V3B2 (space group P4/mbm) by DFT (PBE) -> magnetic moment per formula unit 0.00 μB
cubic LuOs2V (space group #221) by DFT (r2SCAN) -> magnetic moment per formula unit 0.00 μB
monoclinic Cr3O12RbTl2 (space group #12) by DFT (r2SCAN) -> magnetic moment per formula unit 0.00 μB
Fe5Pb (space group P4/mmm) by DFT (PBEsol) (remark: another spin order may be lower) -> magnetic moment per formula unit 12.28 μB
tetragonal CaHPd (space group #123) by DFT (r2SCAN) -> magnetic moment per formula unit 0.00 μB
CdSnSb2 (space group Pmc21) by r2SCAN+rVV10 -> magnetic moment per formula unit 0.00 μB
monoclinic AgO8Ta3 (space group #14) by DFT (r2SCAN) -> magnetic moment per formula unit 0.00 μB
tetragonal IrNiSn2Sr (space group #119) by DFT (r2SCAN) -> magnetic moment per formula unit 0.00 μB
RbY2CuSe4 (space group Cmcm) by r2SCAN+rVV10 -> magnetic moment per formula unit 0.00 μB
monoclinic B6CaHg2O12 (space group #5) by hybrid DFT (HSE06) -> magnetic moment per formula unit 0.00 μB
cubic MnOsRuSn (space group #216) by DFT (r2SCAN) -> magnetic moment per formula unit 0.00 μB
TbNiH3 (space group Cmcm) by DFT (PBE) (remark: 4f moments left out) -> magnetic moment per formula unit 0.42 μB